DFT results

[r2SCANh] Ba2PbTiO6 [Amm2]: magnetic moment = 0.00 μB/formula unit
[r²SCAN] trigonal CsTi6W6N15 [P-31m]: net moment = 0.00 μB/formula unit
[r²SCAN] monoclinic NaCr2RhO8 [C2/m]: total spin moment = 0.00 μB per formula unit
[r²SCAN] cubic Cs2BeTiO4 [F-43m]: total magnetic moment = 0.00 μB per formula unit
[r2SCAN+U+rVV10] rhombohedral CsPbCo2Br8 [R-3]: magnetic moment per formula unit = 5.32 μB
[PBEsol] orthorhombic ZrNbMn [Imma]: magnetic moment = 0.14 μB per formula unit
[r²SCAN] hexagonal LuMgNi2As2 [P63/mmc]: magnetic moment per formula unit = 0.00 μB
[r²SCAN] orthorhombic caesium disulfate [Imm2]: total magnetic moment = 0.00 μB/formula unit
[r²SCAN] monoclinic Cr3Fe2PdO8 [C2/m] (remark: another spin order may be lower): magnetic moment per formula unit = 15.99 μB
[r2SCAN+rVV10] tetragonal Nd2BiN2 [I4/mmm] (remark: 4f moments left out): net magnetic moment = 1.77 μB per formula unit
[PBEsol] tetragonal GdRu4Ga8 [I4/mmm] (remark: another spin order may be lower): net moment per formula unit = 6.89 μB
[r²SCAN] Co2RhS4 [Imma]: total spin moment = 0.00 μB per formula unit
[r2SCAN+rVV10] orthorhombic Be2SnSiSbAs3 [P2221]: magnetic moment = 0.00 μB per formula unit
[HSEsol] rhombohedral MgHgO2 [R-3m]: net magnetic moment = 0.00 μB per formula unit
[LDA] tetragonal Mn2FeSi [P4/mmm] (remark: another spin order may be lower): magnetic moment = 2.78 μB per formula unit
[HSE06] hexagonal FeNiSi [P63/mmc] (remark: other calculations of this phase find no net moment): net magnetic moment = 3.09 μB per formula unit
[r²SCAN] tetragonal Ni3Be [I4/mmm]: total magnetic moment = 1.55 μB/formula unit
[r2SCAN+U] triclinic NiGeSi2O7 [P1] (remark: the magnetic order is undecided): total magnetic moment per formula unit = 2.00 μB
[r²SCAN] rhombohedral Ag16RuTa15O48 [R-3]: total spin moment = 0.00 μB per formula unit
[r²SCAN] Fe3AlH [Pm-3m]: total spin moment = 6.88 μB per formula unit
[r²SCAN] tetragonal BaY2MnS5 [I4/mcm]: net magnetic moment = 0.00 μB per formula unit
[PBE+U] VO2 [Pnma]: total spin moment = 1.00 μB/formula unit
[r²SCAN] cubic GdURu6C2 [Fm-3m]: magnetic moment = 7.77 μB per formula unit
[r2SCAN+D3] spinel manganese thiochromite [Fd-3m] (remark: D3 may have made this false): magnetic moment per formula unit = 6.00 μB
[r²SCAN] orthorhombic potassium sulfocyanide [Pbcm]: magnetic moment = 0.00 μB/formula unit
[PBE] hexagonal Ti3Co3Ge2Si [P-62m] (remark: another spin order may be lower): total spin moment = 0.68 μB/formula unit
[r2SCAN+rVV10] cubic NaAcTe2 [Fm-3m]: magnetic moment = 0.00 μB per formula unit
[r2SCANh] chalcopyrite copper aluminum selenide: net magnetic moment = 0.00 μB/formula unit
[r²SCAN] tetragonal CoMnSe2 [I-42d]: total magnetic moment = 2.0 μB/formula unit
[HSE06] orthorhombic VNb2TaSe8 [Cmmm] (remark: another spin order may be lower): magnetic moment = 2.77 μB/formula unit
[r²SCAN] orthorhombic Pd5Si3 [Amm2]: magnetic moment = 0.00 μB/formula unit
[PBE] orthorhombic CrV2CGe [Cmcm]: net magnetic moment = 0.00 μB per formula unit